Computed values

We ran GW (G₀W₀@r2SCAN) on Al2In4P3Sb2As [R3] (ε_biax = -2.25% in the (10-10) plane, all other strains zero) and found that its calculated smallest valence-to-conduction band gap at the same k-point is 0.638 eV.
We ran HSE on BeK2RbCsAs2 [R3m] and found that its calculated smallest valence-to-conduction band gap at the same k-point is 1.438 eV.
When Al2GaP3 [Cc] (+2% strain applied along the [100] axis) is calculated with DD-PBE0, the calculated smallest valence-to-conduction band gap at the same k-point is 2.573 eV.
When an atomically thin sheet of beta-CuI [P-3m1] (1-layer) is calculated with HISS+SOC, the calculated smallest valence-to-conduction band gap at the same k-point is 3.548 eV and the directionally averaged hole effective mass (harmonic mean) is 0.394 m₀. Experimentally, bulk CuI (γ, zincblende, F-43m) has a band gap of 3.12 eV (0 K, direct).
When CaO2 [C2/c] (+3% strain applied along the [010] axis) is calculated with DD-RSH-CAM, the calculated smallest valence-to-conduction band gap at the same k-point is 7.998 eV.
We ran SG4 on Pb3S2Se [Immm] and found that its calculated smallest valence-to-conduction band gap at the same k-point is 0.269 eV.
When orpiment (As2S3) [P21/c] (-1% biaxial strain in the (010) plane) is calculated with LMBJ, the calculated smallest valence-to-conduction band gap at the same k-point is 2.654 eV. In the lab, unstrained As2S3 (phase not stated) shows a smallest direct gap of 2.9 eV (single crystal, optical absorption and reflectivity).
When ordered BeHg0.5Zn1.5Te3 [P3m1] is calculated with HSE, the calculated smallest valence-to-conduction band gap at the same k-point is 1.529 eV and the directionally averaged hole effective mass (harmonic mean) is 0.322 m₀.